Compound, Space group, Theory, Result
C₂H₁₂Br₄HgN₆, C2/c, r²SCAN+rVV10, volume of the conventional unit cell (100 atoms) 1330 Å³; volume per atom 13.30 Å³
ZrTi₂VS₈, P2/m, SevenNet-0 (machine-learned potential), volume of the conventional unit cell 236.5 Å³; number of atoms in the cell 12
NpSbS, P4/nmm, HSE06, volume of the conventional unit cell (Z = 2) 147.6 Å³
NdTl, Pm3̄m, PBE, volume of the conventional unit cell (Z = 1) 59.72 Å³